First-principles data

- ZrAuIn (F-43m): r2SCAN meta-GGA maximum longitudinal piezoelectric coefficient e_33* 0.29 C/m2, longitudinal piezoelectric d constant maximised over direction 2.2 pC/N, max. shear d coefficient 3.9 pC/N, magnitude of the hydrostatic piezoelectric strain constant 0.0 pC/N, highest longitudinal piezoelectric coefficient g 10.7 mV m/N, max. thickness-mode k² 0.2 %